Calculated properties

- MoCo2Rh (space group Ama2): r²SCAN formation energy from the elements 0.00 eV per atom